DFT results

Q: What does LDA give for ordered CdTe0.5Se0.5 (No. 8)?
A: The alloy formation enthalpy from the P63mc parent compounds CdSe and CdTe is 14.35 meV atom⁻¹.